Computed values

Q: What does hybrid DFT (HSE06) give for orthorhombic BeMnAl2O6 (Pnma, no. 62)?
A: The magnetic moment is 0.00 μB per formula unit.

Task: estimate the DFT (r2SCAN) result for Gd2Re3Si5 (P4/mnc).
Answer: total spin moment 0.00 μB/formula unit

Task: estimate the DFT (r2SCAN) result for orthorhombic Mn2AlSi3B24 (Pmn21, no. 31).
Answer: total magnetic moment 0.00 μB per formula unit

Q: What does DFT-PBE give for cubic Ir2FeGa (Fm-3m, no. 225)?
A: The total magnetization is 4.31 μB per formula unit.

Task: estimate the DFT (r2SCAN) result for orthorhombic CsCuAu2Te2 (Cccm, no. 66).
Answer: magnetic moment 0.00 μB per formula unit

Task: estimate the DFT (r2SCAN) result for monoclinic Ca6Y2Co4O15 (C2, no. 5).
Answer: net moment 0.00 μB/formula unit

Q: What does vdW-DF give for CoNiGe (P3m1)?
A: The M_tot per f.u. is 0.17 Bohr magnetons.

Q: What does r2SCAN+rVV10 give for orthorhombic Rh5As2 (Cmcm, no. 63) (remark: the magnetic order is undecided)?
A: The magnetic moment is 0.13 μB per formula unit.

Task: estimate the r2SCANh result for triclinic SnSiO3(SeO4) (P1, no. 1).
Answer: total spin moment 0.00 μB/formula unit

Task: estimate the DFT-PBEsol result for tetragonal Fe8Co2AlSn (I4/mmm, no. 139) (remark: another spin order may be lower).
Answer: net moment per formula unit 18.90 μB

Task: estimate the DFT-PBE result for tetragonal TiNbRuCo (P4mm, no. 99) (remark: another spin order may be lower).
Answer: total magnetic moment 1.57 μB per formula unit

Task: estimate the SCAN+rVV10 result for cubic Zr3FeO (Pm-3m, no. 221) (remark: not the ground state).
Answer: magnetic moment per formula unit 2.15 μB

Task: estimate the DFT (r2SCAN) result for cubic In2Os2O7 (Fd-3m, no. 227) (remark: another spin order may be lower).
Answer: M_tot per f.u. 4.00 Bohr magnetons

Q: What does DFT (r2SCAN) give for tetragonal PbHg2F6 (I4/mmm, no. 139)?
A: The magnetic moment per formula unit is 0.00 μB.

Q: What does DFT (r2SCAN) give for orthorhombic BaLa2Al2Si2 (Immm, no. 71)?
A: The total magnetic moment per formula unit is 0.97 μB.

Q: What does r2SCAN+rVV10 give for Na2Ba2O3 (P63/mmc)?
A: The total spin moment is 0.00 μB per formula unit.